Hf3Pd2Pt (P21/m) / r2SCAN / states at Fermi level with spin-orbit coupling: 0.60 per eV per atom
MgO, chromium diffusing interstitially, q = +3, unpaired electrons: 3 / HSE06 (remark: 1 of the search's elastic bands or relaxations gave no result, which could hide a lower path; In r2SCAN a form with the displaced host atom further from the guest, or the host further rearranged, lies up to 0.8 eV below the lowest compact form) / migration barrier (in all three dimensions): 1.49 eV
LiLuNiSn (F-43m, cubic) / HSE06 / lowest optical phonon at the zone centre (negative if imaginary): 147.0 cm⁻¹
Sr7GeN6(112) surface (Pbcn, orthorhombic), 2 Sr (out of Sr3N) termination above SrN (out of Sr3N) and Sr, from the bulk band edges / HSE06 / surface ionization energy: 2.30 eV
SrCa2N2 (P-3m1, trigonal), at a temperature of 300 K / r2SCAN / lattice thermal conductivity: 3.3 W/(m K) / isotopically pure lattice thermal conductivity: 3.3 W/(m K) / lattice thermal conductivity in 100 nm grains: 2.8 W/(m K) / lattice thermal diffusivity: 1.7 mm²/s / isochoric heat capacity: 1.97 MJ/(m³ K) / heat capacity weighted anharmonic linewidth percent of frequency: 5.3
Fe5B12N12S5 (C2/m, monoclinic), double counting: fixed, bands: r2scan, kelvin: 600 / r²SCAN+DMFT at 600 K with a fixed double counting / magnetic ions' share of the states at the poorer edge of the gap by DMFT, taken as 0 if there is no gap or a wide band sets it: 0.00 %
K2Mg5Sn3 (I4/mmm, tetragonal), n-type conduction / HSE06 with spin–orbit coupling / Seebeck coefficient at 300 K (doping 1e+18 per cm³): 18 μV/K / Seebeck coefficient at 300 K (doping 1e+19 per cm³): 16 μV/K / Seebeck coefficient at 300 K (doping 1e+20 per cm³): -8 μV/K / Seebeck coefficient at 300 K (doping 1e+21 per cm³): -42 μV/K
GaAl6P4As3 (R3m), -2% biaxial strain in the (11-20) plane / PBEsol / volume: 20.8 Å³ per atom
Ni2In3 (P-3m1) / r2SCAN / resistivity at 300 K (a): 6.4 μΩ cm / resistivity at 300 K (c): 9.5 μΩ cm
Zr2PdAl3 (R-3m, rhombohedral) / r2SCAN / volume: 17.3 Å³ per atom
Fe11Si5 (Pm-3m, cubic) / PBEsol / electron phonon coupling lambda (carriers by spin, minority): 0.10 / transport electron phonon coupling (carriers by spin, minority): 0.12
CdZn4SeTe4 (Cm, monoclinic), antimony atom occupying a cadmium lattice site, on 1 of 5 sublattice sites / HSE06 (remark: doubtful) / calculated widest gap near the Fermi level: 0.961 eV
ScTi2Sb (Cmcm) / r2SCAN / log moment slope with log volume: 2.46 / hydrostatic bulk modulus: 96.5 GPa
KLiNpTe3 (P21/m, monoclinic) / r²SCAN+rVV10 / cohesive energy: 3.68 eV/atom / density: 5.40 g/cm³ / formation energy with spin-orbit coupling: -1.179 eV/atom
Sr2Ca6Mn8O21 (P1, triclinic) / r²SCAN+U / mean Bader basin volume (Sr): 15.7 Å³ / mean Bader basin volume (Ca): 11.8 Å³ / mean Bader basin volume (Mn): 8.7 Å³ / mean Bader basin volume (O): 12.9 Å³
KNaZn2P2 (P-3m1, trigonal) / r2SCAN / formation energy: -0.57 eV per atom